CdBeSe2 in No. 33, hole-type charge carriers by HSE06 + SOC => Seebeck coefficient at 300 K (doping 1e+18 per cm³) 458 μV/K, Seebeck coefficient at 300 K (doping 1e+19 per cm³) 271 μV/K, Seebeck coefficient at 300 K (doping 1e+20 per cm³) 128 μV/K, Seebeck coefficient at 300 K (doping 1e+21 per cm³) 37 μV/K
BaRhIn6 in No. 123 by r2SCAN => permittivity at 633 nm (ε1) -3.3, permittivity at 633 nm (ε2) 21
Ba0.5Pb0.5Hf0.25Sn0.75O3/BiSc0.75Lu0.25O3 on BiSc0.75Lu0.25O3(001) by a dielectric-dependent hybrid + SOC (remark: this method failed a lab check: barrier for electrons) => electron barrier from the first layer into the second -0.143 eV
Zr4SiN5 in No. 166, at 4 GPa by r2SCAN => lattice constant a 3.089 Å, lattice constant c 40.22 Å, density 6.942 g/cm³, mean distance to the nearest neighbour 2.170 Å, shortest distance from N to its first shell of neighbours 2.032 Å, longest distance from N to its first shell of neighbours 2.259 Å
monolayer ZrSe3 contacted by Mo (110) by r2SCAN+rVV10 (remark: the sheet didn't stay whole) => unrelaxed work of separation 2.379 J/m², spacing 2.314 Å, work function of the contact 4.734 eV, change of vacuum level on adding the sheet 0.192 eV
BaSb2Se4 in No. 14, Ba antisite on the Sb site (Ba_{Sb}), site 4e at 0.4 0.03 0.59, in the growth that favours it most by r2SCAN+rVV10 with HSE06 band edges (remark: further charges may be stable) => formation energy with Fermi level in mid gap -0.03 eV
Sc12Ni6Si in No. 204 by r2SCAN => electrons per atom (filled shells, Sc 3d) 1.9, band centre from the Fermi level (filled shells, Sc 3d) -1.50 eV, electrons per atom (filled shells, Ni 3d) 8.9, band centre from the Fermi level (filled shells, Ni 3d) -2.21 eV, electrons per atom (filled shells, Si 3p) 3.6, band centre from the Fermi level (filled shells, Si 3p) -2.42 eV
Y2Rh2Sb in No. 71 by r2SCAN => states at Fermi level with spin-orbit coupling 0.39 per eV per atom
SrZr0.25Hf0.75O3/BiSc0.75In0.25O3 interface, (001) orientation, at the in-plane lattice constant of SrZr0.25Hf0.75O3 by a dielectric-dependent hybrid + SOC (remark: this method failed a lab check: barrier for electrons) => electron barrier from the first layer into the second -1.648 eV
C20H14N2O2 in No. 2 by r2SCAN+rVV10 => energy above hull 206 meV/atom, cohesive energy 5.40 eV/atom, density 1.49 g/cm³
ScMgRhIr in No. 216, 193Ir Mössbauer parameters by r2SCAN => isomer shift against Ir metal (Ir) 0.60 mm/s, quadrupole splitting (Ir) 0.00 mm/s
Cd6SeS3Te2 in No. 5 by r2SCAN => calculated smallest direct gap 0.979 eV
MoCrAl2B2 in Amm2 by the RPA on formation and cohesion (on r2SCAN's orbitals) => cohesive energy by the RPA 4.99 eV per atom, formation energy by the RPA -0.39 eV per atom
ScFe10Si2 in No. 71 by r2SCAN => shear modulus 87.0 GPa, Young's modulus 218 GPa, Poisson ratio 0.26, density 6.74 g/cm³, hydrostatic bulk modulus 149 GPa, universal anisotropy index 0.12
Si/Si0.84375Ge0.15625 interface, (001) orientation, at the in-plane lattice constant of Si by HSE06 + SOC => electron barrier from the first layer into the second 0.0421 eV, hole barrier from the first layer into the second -0.164 eV, calculated first layer's gap 1.12 eV, calculated second layer's gap 1.00 eV
La2CoGaO6 in No. 148 by r2SCAN+U => mean Bader basin volume (La) 16.9 Å³, mean Bader basin volume (Co) 7.0 Å³, mean Bader basin volume (Ga) 6.5 Å³, mean Bader basin volume (O) 11.0 Å³